Computed values

Ti2AuN (space group R-3m) by r2SCAN => electronic density of states N(E_F) with SO coupling 0.27 per eV per atom
Sr2RhAuIn4 (space group Amm2) by r2SCAN => electronic density of states N(E_F) with SO coupling 0.42 per eV per atom
HgCd2 (space group I4/mmm) by r2SCAN => electronic density of states N(E_F) with SO coupling 0.28 per eV per atom
Sr2Au3Si (space group Pmm2) by r2SCAN => electronic density of states N(E_F) with SO coupling 0.39 per eV per atom
Hf5CrSb2 (space group I4/mcm) by r2SCAN => electronic density of states N(E_F) with SO coupling 0.62 per eV per atom
La2YAu2 (space group P4/mbm) by r2SCAN => electronic density of states N(E_F) with SO coupling 0.98 per eV per atom
SrAu2(NH3)2 (space group C2/m) by r²SCAN+rVV10 => electronic density of states N(E_F) with SO coupling 0.009 per eV per atom
La2Pt3GaSi4 (space group P-4m2) by r2SCAN => electronic density of states N(E_F) with SO coupling 0.30 per eV per atom
Cs3Ag2HgCl9 (space group P-3m1) by r²SCAN+rVV10 => electronic density of states N(E_F) with SO coupling 0.22 per eV per atom
Ba5AuO (space group C2/c) by r2SCAN => electronic density of states N(E_F) with SO coupling 0.75 per eV per atom
YBi2O4Se (space group P4/mmm) by r2SCAN => electronic density of states N(E_F) with SO coupling 0.23 per eV per atom
HfTiZn3 (space group Cmcm) by r2SCAN => electronic density of states N(E_F) with SO coupling 0.65 per eV per atom, spin-orbit-corrected cohesive energy E_coh 3.24 eV per atom
Ag2GaSnSe4 (space group I-4) by r²SCAN+rVV10 => electronic density of states N(E_F) with SO coupling 0.51 per eV per atom
Pd6Au2In (space group C2/m) by r2SCAN => electronic density of states N(E_F) with SO coupling 0.60 per eV per atom
AgAu4ZnAl2 (space group R-3m) by r2SCAN => electronic density of states N(E_F) with SO coupling 0.23 per eV per atom
Ir2PdZn6 (space group P-31m) by r2SCAN => electronic density of states N(E_F) with SO coupling 0.28 per eV per atom
Ca8InSn2 (space group C2/m) by r2SCAN => electronic density of states N(E_F) with SO coupling 0.46 per eV per atom
Sr2InBi4 (space group P-4m2) by r²SCAN+rVV10 => electronic density of states N(E_F) with SO coupling 0.42 per eV per atom
Hf2Ni4ZnIn (space group P-3m1) by r2SCAN => electronic density of states N(E_F) with SO coupling 0.69 per eV per atom
Y2CoSb (space group P21/m) by r2SCAN => electronic density of states N(E_F) with SO coupling 0.58 per eV per atom
PdPtCu2 (space group P4/mmm) by r2SCAN => electronic density of states N(E_F) with SO coupling 0.70 per eV per atom
CaAu3 (space group P63/mmc) by r2SCAN => electronic density of states N(E_F) with SO coupling 0.38 per eV per atom
NbTe2 (space group R-3m) by r²SCAN+rVV10 => electronic density of states N(E_F) with SO coupling 0.44 per eV per atom
PtCuAgIn (space group F-43m) by r2SCAN => electronic density of states N(E_F) with SO coupling 0.32 per eV per atom
Hf4TaN4 (space group I4/m) by r2SCAN => electronic density of states N(E_F) with SO coupling 0.27 per eV per atom, spin-orbit-corrected cohesive energy E_coh 7.27 eV per atom
NiPd2Pt7Sb2 (space group Cmmm) by r2SCAN => electronic density of states N(E_F) with SO coupling 0.71 per eV per atom
TaNb12Ir3 (space group Pmmm) by r2SCAN => electronic density of states N(E_F) with SO coupling 0.72 per eV per atom, spin-orbit-corrected cohesive energy E_coh 6.81 eV per atom
TaMoCo6 (space group P-6m2) by r2SCAN => electronic density of states N(E_F) with SO coupling 0.57 per eV per atom
ordered Hf2.5Ti2.5Sn3 (space group Amm2) by r2SCAN => electronic density of states N(E_F) with SO coupling 0.60 per eV per atom
L10-ordered FeAu by r2SCAN => electronic density of states N(E_F) with SO coupling 0.56 per eV per atom
Tl3Pu2VSe6 (space group C2/m) by r²SCAN+rVV10 => electronic density of states N(E_F) with SO coupling 0.33 per eV per atom
VIr5 (space group Cmmm) by r2SCAN => electronic density of states N(E_F) with SO coupling 0.53 per eV per atom, spin-orbit-corrected cohesive energy E_coh 6.45 eV per atom